Calculated properties

Na5Sr3 [P4/mmm] by r²SCAN -> formation energy relative to the convex hull 15 meV atom⁻¹, cohesive energy of the solid 1.34 eV atom⁻¹, density of states at the Fermi level 0.78 per eV per atom, band value of the electronic specific heat coefficient 14.64 mJ/(mol K²), density 1.75 g cm⁻³
Zr3NiCu2Al3 [P-62m, #189] by r²SCAN -> formation energy relative to the convex hull 0.0 meV atom⁻¹, cohesive energy of the solid 5.05 eV atom⁻¹, density of states at the Fermi level 0.45 per eV per atom, band value of the electronic specific heat coefficient 9.63 mJ/(mol K²), density 6.13 g cm⁻³
CoNi2InB [P4/mmm, #123] by r²SCAN -> formation energy relative to the convex hull 107 meV atom⁻¹, cohesive energy of the solid 4.65 eV atom⁻¹, density of states at the Fermi level 0.42 per eV per atom, band value of the electronic specific heat coefficient 4.90 mJ/(mol K²), density 8.62 g cm⁻³
Nb4FeGa [P4/mcc, #124] by r²SCAN -> formation energy relative to the convex hull 83 meV atom⁻¹, cohesive energy of the solid 5.65 eV atom⁻¹, density of states at the Fermi level 0.87 per eV per atom, band value of the electronic specific heat coefficient 12.24 mJ/(mol K²), density 8.29 g cm⁻³